* VF5 (P4/n), at 1.5 GPa: vdW-DF2 lowest optical phonon at the zone centre (negative if imaginary) 64.67 cm⁻¹
* Ba2AlBi5 (I4mm, tetragonal): PET-OMat-S (machine-learned potential) lowest optical phonon at the zone centre (negative if imaginary) 34.16 cm⁻¹
* SrMn2Sb2 (P-3m1, trigonal), -2% biaxial strain in the (0001) plane: GGA-PBEsol (remark: not the ground state) lowest optical phonon at the zone centre (negative if imaginary) 52.12 cm⁻¹
* GePTe3 (R-3), -1.5% biaxial strain in the (0001) plane: r²SCAN+D3(BJ) (remark: doubtful: it relaxed to a cell whose proportions differ from the given one's by over 8%) lowest optical phonon at the zone centre (negative if imaginary) 26.68 cm⁻¹